DFT results

compound; symmetry; system; functional; result
SSeSn; R-3m, #166; temperature: 300; Boltzmann equation in r2SCAN+rVV10; "BTE-calculated mean phonon thermal conductivity κph at 300 K using the r²SCAN functional 7.84 W/m·K; smallest eigenvalue of the κL tensor at 300 K (r2SCAN-BTE) 0.68 W/m·K; lattice thermal conductivity anisotropy ratio κ_max/κ_min at 300 K (BTE, r2SCAN) 16.79; r2SCAN Boltzmann-equation mean phonon linewidth relative to frequency at 300 K 1.8 %; wave-like tunneling fraction of the lattice thermal conductivity at 300 K from the Boltzmann transport equation with r2SCAN 2 %"
IO2Ta; Cmcm, #63; temperature: 300; Boltzmann equation in r2SCAN+rVV10; "BTE-calculated mean phonon thermal conductivity κph at 300 K using the r²SCAN functional 12.65 W/m·K; smallest eigenvalue of the κL tensor at 300 K (r2SCAN-BTE) 1.32 W/m·K; maximum-to-minimum directional phonon thermal conductivity ratio at 300 K from vdW-corrected r²SCAN 15.6; mean fractional phonon linewidth ⟨Γ/ω⟩ at T = 300 K from vdW-corrected r²SCAN 1.5 %; wave-like tunneling fraction of the lattice thermal conductivity at 300 K from the Boltzmann transport equation with r2SCAN 1 %"
PbS3Te; P212121, #19; temperature: 300; Boltzmann equation in r2SCAN; BTE-calculated mean phonon thermal conductivity κph at 300 K using the r²SCAN functional 0.41 W/m·K
CuDyPbS3; Pnma, #62; temperature: 300; Boltzmann equation in r2SCAN; "BTE-calculated mean phonon thermal conductivity κph at 300 K using the r²SCAN functional 0.61 W/m·K; smallest eigenvalue of the κL tensor at 300 K (r2SCAN-BTE) 0.35 W/m·K; lattice thermal conductivity anisotropy ratio κ_max/κ_min at 300 K (BTE, r2SCAN) 2.62; mean relative phonon linewidth at 300 K (r2SCAN) 6.8 %; r2SCAN coherence fraction κC/(κP + κC) at 300 K 35 %"
CsPSO6; P21/m; temperature: 300; Boltzmann equation in r2SCAN+rVV10; BTE-calculated mean phonon thermal conductivity κph at 300 K using the r²SCAN functional 2.41 W/m·K
B2KO6Ta; R-3, #148; temperature: 300; Boltzmann equation in r2SCAN; BTE-calculated mean phonon thermal conductivity κph at 300 K using the r²SCAN functional 3.20 W/m·K
ClErO; R-3m, #166; temperature: 300; Boltzmann equation in r2SCAN+rVV10; "BTE-calculated mean phonon thermal conductivity κph at 300 K using the r²SCAN functional 13.93 W/m·K; smallest eigenvalue of the κL tensor at 300 K (r2SCAN-BTE) 1.71 W/m·K; maximum-to-minimum directional phonon thermal conductivity ratio at 300 K from vdW-corrected r²SCAN 11.7"
RhBO3; R-3c; temperature: 300, grain: 20; Boltzmann equation in r2SCAN; "BTE-calculated mean phonon thermal conductivity κph at 300 K using the r²SCAN functional 63.14 W/m·K; smallest eigenvalue of the κL tensor at 300 K (r2SCAN-BTE) 58.22 W/m·K; lattice thermal conductivity anisotropy ratio κ_max/κ_min at 300 K (BTE, r2SCAN) 1.13; r2SCAN Boltzmann-equation mean phonon linewidth relative to frequency at 300 K 0.6 %; wave-like tunneling fraction of the lattice thermal conductivity at 300 K from the Boltzmann transport equation with r2SCAN 1 %; phonon thermal conductivity for 20 nm grains at 300 K calculated with r2SCAN 11.7 W/m·K"